{"formula": "tetragonal AlSc₂CSn", "sg": "P4/mmm", "xc": "DFT (r2SCAN)", "unit cell volume [Å³]": 85.59, "number of atoms in the cell": 5}
{"formula": "orthorhombic AgCuO₂", "sg": "Pmmm", "xc": "vdW-DF-C09", "unit cell volume (4 atoms) [Å³]": 50.77, "volume per atom [Å³]": 12.69}
{"formula": "tetragonal CuBS₂", "sg": "P-4m2", "xc": "r2SCANh", "unit cell volume [Å³]": 56.40, "number of atoms in the cell": 4, "volume per atom [Å³]": 14.10}
{"formula": "Cu2ZnTiS2Se2", "sg": "Fmm2", "xc": "DFT (PBEsol)", "cell volume [Å³]": 633.0, "number of formula units Z": 4}
{"formula": "monoclinic La₅Mg₈Sn₈", "sg": "C2/m", "xc": "DFT (r2SCAN)", "volume of the unit cell [Å³]": 1189, "number of atoms in the cell": 42}
{"formula": "monoclinic caesium chromium tribromide", "sg": "P2₁/c", "xc": "r2SCAN+rVV10", "volume of the unit cell (Z = 4) [Å³]": 645.6, "volume per atom [Å³]": 32.28}
{"formula": "cubic Fe₂CoNi", "sg": "Fm-3m", "xc": "DFT (r2SCAN)", "conventional cell volume (Z = 4) [Å³]": 184.2}
{"formula": "tetragonal ZrIr₂Si₃", "sg": "I4/mmm", "xc": "DFT (r2SCAN)", "unit cell volume (Z = 4) [Å³]": 385.9}
{"formula": "cubic LiCa₄B₃N₆", "sg": "Im-3m", "xc": "DFT (PBEsol)", "volume of the conventional unit cell (28 atoms) [Å³]": 348.7}
{"formula": "NaCeIn2Br6", "sg": "R3", "xc": "r2SCAN+U", "volume of the unit cell (hexagonal axes, Z = 3) [Å³]": 1093, "volume per atom [Å³]": 36.44}
{"formula": "cubic Ti₆Ga₂N", "sg": "Fm-3m", "xc": "DFT (r2SCAN)", "unit cell volume (36 atoms) [Å³]": 533.1, "volume per atom [Å³]": 14.81}
{"formula": "tetragonal TaTiSi₂P₂", "sg": "P4mm", "xc": "AM05", "cell volume V [Å³]": 86.84, "number of formula units Z": 1}
{"formula": "trigonal VMo₅N₃", "sg": "P3m1", "xc": "PET-OMAD-S (machine-learned potential)", "cell volume V (9 atoms) [Å³]": 102.7}
{"formula": "In2GaN2Sb", "sg": "P3m1", "xc": "DFT (PBE)", "unit-cell volume (Z = 1) [Å³]": 117.7, "volume per atom [Å³]": 19.62}
{"formula": "tetragonal KLuTiO₄", "sg": "P4/nmm", "xc": "hybrid DFT (HSE06)", "volume of the conventional unit cell [Å³]": 188.7, "number of formula units Z": 2}
{"formula": "rock salt cadmium(II) sulfide", "sg": "Fm-3m", "xc": "DFT (PBEsol)", "unit cell volume [Å³]": 158.1, "number of formula units Z": 4, "volume per atom [Å³]": 19.77}